Computed values

compound & symmetry & method & percent change in lattice parameter a per 1% change in volume & percent change in lattice parameter b per 1% change in volume & percent change in lattice parameter c per 1% change in volume \\
\hline
CuMg2V2O8 & P21/c & r²SCAN & 0.19 & 0.25 & 0.48 \\